Computed values

Compound; Symmetry; Functional; Result
Sc2AlN; C2/c, No. 15; r²SCAN; "number of electrons in occupied 3d states per Sc atom 1.7; occupied Sc 3d band center relative to the Fermi level -2.36 eV; number of electrons in occupied 3p states per Al atom 2.5; occupied Al 3p band center relative to the Fermi level -2.28 eV; number of electrons in occupied 2p states per N atom 4.2; occupied N 2p band center relative to the Fermi level -4.07 eV"
AgAu9Sn2; P-1, No. 2; r²SCAN; "number of electrons in occupied 5p states per Sn atom 2.6; occupied Sn 5p band center relative to the Fermi level -3.57 eV"
La2NiPt4Ga3; P-4m2, No. 115; r²SCAN; "number of electrons in occupied 5d states per Pt atom 8.9; occupied Pt 5d band center relative to the Fermi level -3.73 eV; number of electrons in occupied 4s states per Ga atom 1.2; occupied Ga 4s band center relative to the Fermi level -6.97 eV; number of electrons in occupied 4p states per Ga atom 2.2; occupied Ga 4p band center relative to the Fermi level -3.43 eV"
FrPO2N2H4; P4_32_12, No. 96; r²SCAN; "number of electrons in occupied 1s states per H atom 0.5; occupied H 1s band centre relative to the VBM -6.63 eV"
Ba4PI2Br; P2/m, No. 10; r2SCAN+rVV10; "number of electrons in occupied 5p states per Ba atom 6.0; occupied Ba 5p band center relative to the Fermi level -14.82 eV; number of electrons in occupied 3p states per P atom 4.9; occupied P 3p band center relative to the Fermi level -2.29 eV; number of electrons in occupied 5p states per I atom 5.7; occupied I 5p band center relative to the Fermi level -5.47 eV"
InSnSbSe; R3m, No. 160; r2SCAN+rVV10; "number of electrons in occupied 5s states per In atom 1.2; occupied In 5s band center relative to the Fermi level -5.68 eV; number of electrons in occupied 5p states per In atom 1.7; number of electrons in occupied 5s states per Sn atom 1.8; occupied Sn 5s band center relative to the Fermi level -5.88 eV; number of electrons in occupied 5p states per Sn atom 2.0"
Sc4Pt3Ge; R-3m, No. 166; r²SCAN; "number of electrons in occupied 4p states per Ge atom 3.3; occupied Ge 4p band center relative to the Fermi level -3.19 eV"
La3Ga2Ge4; C2/m, No. 12; r²SCAN; "number of electrons in occupied 5d states per La atom 2.1; occupied La 5d band center relative to the Fermi level -2.62 eV; number of electrons in occupied 4f states per La atom 0.2; occupied La 4f band center relative to the Fermi level -1.65 eV; number of electrons in occupied 4s states per Ga atom 1.1; occupied Ga 4s band center relative to the Fermi level -6.98 eV"
C12H14Br2CdN2; P2_1/c, No. 14; r2SCAN+rVV10; "number of electrons in occupied 2p states per N atom 3.5; occupied N 2p band centre relative to the VBM -4.10 eV; number of electrons in occupied 1s states per H atom 0.7; occupied H 1s band centre relative to the VBM -5.44 eV; number of electrons in occupied 4d states per Cd atom 10; occupied Cd 4d band centre relative to the VBM -6.78 eV"
Hf6CrAs2; P-62m, No. 189; r²SCAN; "number of electrons in occupied 4p states per As atom 3.7; occupied As 4p band center relative to the Fermi level -4.15 eV"
SrSbAs; Cm; r2SCAN+rVV10; "number of electrons in occupied 5s states per Sb atom 1.8; occupied Sb 5s band center relative to the Fermi level -9.35 eV; number of electrons in occupied 5p states per Sb atom 3.7; occupied Sb 5p band center relative to the Fermi level -2.83 eV; number of electrons in occupied 4s states per As atom 1.8; occupied As 4s band center relative to the Fermi level -10.88 eV"
C15H15F2N3O4S; P-1, No. 2; r2SCAN+rVV10; "number of electrons in occupied 2p states per C atom 2.7; occupied C 2p band centre relative to the VBM -5.24 eV; number of electrons in occupied 1s states per H atom 0.6; occupied H 1s band centre relative to the VBM -6.10 eV; number of electrons in occupied 2p states per O atom 4.6; occupied O 2p band centre relative to the VBM -3.45 eV"
sodium hexafluorotantalate (NaTaF6); Fm-3m, No. 225; r²SCAN; "number of electrons in occupied 5d states per Ta atom 2.0; occupied Ta 5d band centre relative to the VBM -2.61 eV; number of electrons in occupied 2p states per F atom 5.5; occupied F 2p band centre relative to the VBM -1.19 eV"
C10H8FeN4O2; P-1; r2SCAN+rVV10; "number of electrons in occupied 2p states per N atom 3.2; occupied N 2p band centre relative to the VBM -6.05 eV; number of electrons in occupied 1s states per H atom 0.7; occupied H 1s band centre relative to the VBM -7.04 eV"
BiN3S4Cl4; P-1; r2SCAN+rVV10; "number of electrons in occupied 6s states per Bi atom 2.0; occupied Bi 6s band centre relative to the VBM -8.66 eV; number of electrons in occupied 6p states per Bi atom 1.5; occupied Bi 6p band centre relative to the VBM -2.90 eV; number of electrons in occupied 2p states per N atom 3.7; occupied N 2p band centre relative to the VBM -3.96 eV"
Sc4RuPt3; I4/mmm, No. 139; r²SCAN; "number of electrons in occupied 3d states per Sc atom 1.8; occupied Sc 3d band center relative to the Fermi level -2.92 eV; number of electrons in occupied 4d states per Ru atom 7.6; occupied Ru 4d band center relative to the Fermi level -2.20 eV; number of electrons in occupied 5d states per Pt atom 9.0; occupied Pt 5d band center relative to the Fermi level -3.97 eV"
WMo3Te6Se2; P3m1, No. 156; r2SCAN+rVV10; "number of electrons in occupied 5d states per W atom 5.2; occupied W 5d band centre relative to the VBM -2.42 eV; number of electrons in occupied 4d states per Mo atom 5.4; occupied Mo 4d band centre relative to the VBM -2.63 eV; number of electrons in occupied 5s states per Te atom 1.8; occupied Te 5s band centre relative to the VBM -11.37 eV"
MgCrSnCl6; Cc; r2SCAN+U+rVV10; "number of electrons in occupied 3d states per Cr atom 4.6; occupied Cr 3d band centre relative to the VBM -2.00 eV; number of electrons in occupied 5s states per Sn atom 1.9; occupied Sn 5s band centre relative to the VBM -5.60 eV; number of electrons in occupied 5p states per Sn atom 1.3; number of electrons in occupied 3p states per Cl atom 5.6"
ThRuAsN; P4/nmm, No. 129; r²SCAN; "number of electrons in occupied 4s states per As atom 1.6; occupied As 4s band center relative to the Fermi level -11.59 eV; number of electrons in occupied 4p states per As atom 3.4; occupied As 4p band center relative to the Fermi level -3.91 eV; number of electrons in occupied 2p states per N atom 3.8; occupied N 2p band center relative to the Fermi level -2.63 eV"
Tl2CaHfO6; R3, No. 146; r²SCAN; "number of electrons in occupied 6s states per Tl atom 0.8; occupied Tl 6s band centre relative to the VBM -5.02 eV; number of electrons in occupied 6p states per Tl atom 0.7; occupied Tl 6p band centre relative to the VBM -2.53 eV; number of electrons in occupied 5d states per Hf atom 1.7; occupied Hf 5d band centre relative to the VBM -2.74 eV"
Na2CeHfSe4; P2/m, No. 10; r2SCAN+rVV10; "number of electrons in occupied 5d states per Ce atom 1.9; number of electrons in occupied 4f states per Ce atom 1.2; occupied Ce 4f band center relative to the Fermi level -0.82 eV; number of electrons in occupied 5d states per Hf atom 2.7; number of electrons in occupied 4p states per Se atom 4.8; occupied Se 4p band center relative to the Fermi level -4.08 eV"
Li2V3Si3O10; C2/c; r2SCAN+U; "number of electrons in occupied 3d states per V atom 3.5; occupied V 3d band centre relative to the VBM -0.89 eV; number of electrons in occupied 3p states per Si atom 0.9; occupied Si 3p band centre relative to the VBM -7.33 eV; number of electrons in occupied 2p states per O atom 5.2; occupied O 2p band centre relative to the VBM -5.69 eV"
KLiMgBr4; P21/m; r2SCAN+rVV10; "number of electrons in occupied 3p states per K atom 6.0; occupied K 3p band centre relative to the VBM -12.18 eV; number of electrons in occupied 4p states per Br atom 5.7; occupied Br 4p band centre relative to the VBM -1.35 eV"
Rb2LiFeAs2; Ibam, No. 72; r2SCAN+rVV10; "number of electrons in occupied 4p states per Rb atom 6.0; occupied Rb 4p band centre relative to the VBM -12.27 eV; number of electrons in occupied 3d states per Fe atom 6.4; occupied Fe 3d band centre relative to the VBM -3.47 eV; number of electrons in occupied 4s states per As atom 1.7; occupied As 4s band centre relative to the VBM -10.11 eV"
C3H14N2O11S2U; P-1, No. 2; r2SCAN+rVV10; "number of electrons in occupied 2p states per N atom 4.0; occupied N 2p band centre relative to the VBM -6.79 eV; number of electrons in occupied 1s states per H atom 0.6; occupied H 1s band centre relative to the VBM -5.68 eV; number of electrons in occupied 6d states per U atom 1.7; occupied U 6d band centre relative to the VBM -3.57 eV"
Sr3Ni2Cu2As4; P-3m1; r²SCAN; "number of electrons in occupied 4p states per As atom 4.4; occupied As 4p band center relative to the Fermi level -3.16 eV"
PdPt2Sn4; C2/m; r²SCAN; "number of electrons in occupied 5p states per Sn atom 2.5; occupied Sn 5p band center relative to the Fermi level -3.41 eV"
C10H16Cl4CoN6O2; C2/c, No. 15; r2SCAN+rVV10; "number of electrons in occupied 2p states per N atom 3.2; occupied N 2p band centre relative to the VBM -6.61 eV; number of electrons in occupied 1s states per H atom 0.5; occupied H 1s band centre relative to the VBM -7.09 eV; number of electrons in occupied 3p states per Cl atom 5.6; occupied Cl 3p band centre relative to the VBM -2.67 eV"
Hf10Sn7; P-31m, No. 162; r²SCAN; "number of electrons in occupied 5d states per Hf atom 3.1; occupied Hf 5d band center relative to the Fermi level -1.86 eV; number of electrons in occupied 5s states per Sn atom 1.3; occupied Sn 5s band center relative to the Fermi level -8.06 eV; number of electrons in occupied 5p states per Sn atom 3.0; occupied Sn 5p band center relative to the Fermi level -2.96 eV"
YPt2Zn2; I4/mmm; r²SCAN; "number of electrons in occupied 4d states per Y atom 2.0; occupied Y 4d band center relative to the Fermi level -3.09 eV; number of electrons in occupied 5d states per Pt atom 9.2; occupied Pt 5d band center relative to the Fermi level -3.41 eV; number of electrons in occupied 3d states per Zn atom 10; occupied Zn 3d band center relative to the Fermi level -7.38 eV"
LiScNiSn; F-43m, No. 216; r²SCAN; "number of electrons in occupied 3d states per Sc atom 2.1; occupied Sc 3d band centre relative to the VBM -1.87 eV; number of electrons in occupied 3d states per Ni atom 8.9; occupied Ni 3d band centre relative to the VBM -1.89 eV; number of electrons in occupied 5s states per Sn atom 1.4; occupied Sn 5s band centre relative to the VBM -8.17 eV"
bct elemental tin; I4/mmm, No. 139; r²SCAN; "number of electrons in occupied 5s states per Sn atom 1.7; occupied Sn 5s band center relative to the Fermi level -6.54 eV; number of electrons in occupied 5p states per Sn atom 2.3; occupied Sn 5p band center relative to the Fermi level -3.33 eV"